monoclinic BaRh2Si9 (C2/c, no. 15), Sb incorporated on the Si sublattice (Sb_Si), site multiplicity 4, Wyckoff letter e, coordinates 0 0.75 0.25 by r²SCAN with HSE06 band edges (remark: further charges may be stable) => (+1/0) thermodynamic transition level above the valence band edge 0.33 eV, (+1/0) thermodynamic transition level below the conduction band edge 0.01 eV